DFT results

BiCrGeO5 in Fmm2 was studied in r2SCAN+U+rVV10, where its theoretical density equals 6.35 g/cc and its E_compound − E_competing phases equals 329 meV per atom.
RhP3O9 in P-1 was studied in r²SCAN, where its B/G equals 0.82, its longitudinal wave velocity equals 4.73 km/s, its transverse wave speed cT equals 3.22 km/s, its mean sound velocity vm equals 3.51 km/s, its Debye temperature equals 436 K and its minimum lattice thermal conductivity equals 1.1 W/m-K.
Within HSE06+SOC, electrons in MgSnAsP in I212121 is found to have a maximum power factor per unit relaxation time (PF/τ) for Seebeck magnitudes ≥ 100 μV/K at room temperature of 1.4 ×10¹⁰ W/(m K² s).
Within r²SCAN, SrPd2InSi in P4/nmm is found to have a C_abs/V of a small sphere in water (400–700 nm) of 36 μm²/μm³ and a C_abs/V of a small sphere in water (700–1350 nm) of 4.4 μm²/μm³.
Li2NiMnTi2O8 in C2/m was studied in HSE, where its maximum absolute local magnetic moment on Mn (atomic-sphere integration) equals 2.66 μB and its maximum absolute local magnetic moment on Ni (atomic-sphere integration) equals 1.68 μB.
Within r²SCAN, the (110) surface of FePdTeO6 in P42nm (ending in half a plane of O over 2 O, from the bulk band edges) is found to have a CBM depth below vacuum of 6.16 eV.
Within r2SCAN+U, Ta3V(PO4)6 in P1 is found to have a main component Vzz of the EFG tensor at V of 8.11 ×10²¹ V/m², an EFG asymmetry (V) of 0.06, a V NQCC (absolute value) of 10.2 MHz and a max. NQR freq. (V) of 2.19 MHz.
Within r²SCAN, Ca2Rh3Si5 in C2/c is found to have a shear elastic modulus of 67 GPa and a Young's modulus E of 172 GPa.
K2MoOS3 in Pnma was studied in r2SCAN+rVV10, where its K 3p orbital occupancy per atom equals 6.0, its occupied K 3p band centre relative to the VBM equals -12.67 eV, its Mo 4d orbital occupancy per atom equals 4.5, its occupied Mo 4d band centre relative to the VBM equals -3.57 eV, its O 2p orbital occupancy per atom equals 4.7 and its occupied O 2p band centre relative to the VBM equals -3.45 eV.
Within SCAN+rVV10, Li2IrI6 in P-31m is found to have an average volume per atom of 31.1 A^3/atom.
Rb6SrF8 in Fm-3m was studied in r²SCAN, where its average volume per atom equals 23.7 A^3/atom.
Cs3AlSb2 in Ibam was studied in r2SCAN+rVV10, where its ΔEf equals -0.59 eV/atom.
FeCoPdPt in I-4m2 was studied in r²SCAN, where its ΔEf equals -0.20 eV/atom.
Within r2SCAN+U, Sr3FeSn2O9 in P-3m1 is found to have a plasma energy of 1.43 eV, a r.m.s. Fermi speed of 3.89 ×10⁵ m/s, a ρλ of 95.9 ×10⁻¹⁶ Ω m², a smallest principal plasma frequency of 0.91 eV, a maximum Drude plasma frequency of 1.63 eV and an electrical resistivity times electron mean free path (ρ·λ) for transport along the best axis of 74.2 ×10⁻¹⁶ Ω m².
Within r2SCAN+SOC, MoCrNiRh in Pmmm is found to have a net spin magnetization of 0.24 T.
The (110) surface of Ta3Al2C in P4132 was studied in r²SCAN, where its adsorption energy E_ads of F at the r2SCAN level equals -2.601 eV.
MgGa2O4 in Cm was studied in r²SCAN, where its ΔEf equals -2.38 eV/atom.
Within r²SCAN, δ-Pd2Al3 in P-3m1 is found to have a spectral width of the hyperbolic regime of 0.00 eV and an average imaginary part of the interband relative permittivity (800–2500 nm) of 13.
HfNb3Cr8 in P3m1 was studied in r²SCAN, where its product of resistivity and electron mean free path along the least favourable axis equals 32.4 ×10⁻¹⁶ Ω m² and its spin polarisation of the current equals -8 %.
IrBr3Cl in Cc was studied in r2SCAN+rVV10, where its ΔEf equals -0.36 eV/atom.
Fe2PdAg in P4/nmm was studied in r²SCAN, where its average volume per atom equals 14.1 A^3/atom.
B2 ScAl was studied in r²SCAN, where its net spin moment equals 0.00 Bohr magnetons per atom.
Ba3SrTa2O9 in P-3m1 was studied in r²SCAN, where its lowest zone-centre optic mode frequency (negative when imaginary) equals -89.28 cm⁻¹, its ε∞ (isotropic average) equals 4.096, its directionally averaged long-wavelength refractive index equals 2.024 and its birefringence Δn (ne − no) equals -0.055.
Ca4Ag3 in R-3m was studied in r²SCAN, where its C_abs/V of a small sphere in water (400–700 nm) equals 56 μm²/μm³ and its C_abs/V of a small sphere in water (700–1350 nm) equals 4.3 μm²/μm³.
Within r²SCAN, Sr3Ge2B6O16 in P-1 (at 300 K) is found to have a wavenumber below which vibrational modes carry 50% of the heat current of 61 cm⁻¹ and a wavenumber below which vibrational modes carry 90% of the heat current of 183 cm⁻¹.
Within r2SCAN+rVV10, amorphous As35Te65 (remark: a learned potential made the glass) is found to have a harmonic cV at 500 K of 0.226 J/g·K and a harmonic cV at 600 K of 0.227 J/g·K.
Within r2SCAN+rVV10 shifted to the HSE06 gap, BaTaSbS6 in P312 is found to have a static refractive index n(0) of 2.80, an electronic dielectric constant of 7.83, a RI at 589 nm of 3.17, a long-wavelength birefringence of 0.341, a 589 nm birefringence of 0.371 and a direct absorption onset at α = 1 μm⁻¹ of 1.09 eV.
Mg2HgGe in Fm-3m was studied in PET-MAD-S 1.6 (machine-learned potential), where its lowest zone-centre optic mode frequency (negative when imaginary) equals 73.56 cm⁻¹.
The selenium vacancy in CuInGeSe4 in I-4 (in the growth that favours it most) was studied in r2SCAN+rVV10 with HSE06 band edges, where its defect formation energy ΔHD,q (q = +2, EF = EV) equals 1.44 eV, its defect formation energy ΔHD,q (q = +1, EF = EV) equals 2.14 eV, its defect formation energy ΔHD,q (q = 0, EF = EV) equals 1.66 eV, its defect formation energy ΔHD,q (q = -1, EF = EV) equals 3.06 eV and its defect formation energy ΔHD,q (q = -2, EF = EV) equals 4.58 eV.
CaPd2P in Cmcm was studied in r²SCAN, where its average volume per atom equals 17.6 A^3/atom.
Zr2Fe2Al in Immm (+3% uniaxial strain along [100], other dimensions held) was studied in revTPSS, where its calculated bandgap equals 0.00 eV.
Within r²SCAN, Ca3MgAu6Ge4 in Imm2 is found to have a mean atoms-in-molecules (AIM) charge on Ca of 1.44 e, a mean atoms-in-molecules (AIM) charge on Mg of 1.60 e, a mean atoms-in-molecules (AIM) charge on Au of -0.86 e and a mean atoms-in-molecules (AIM) charge on Ge of -0.19 e.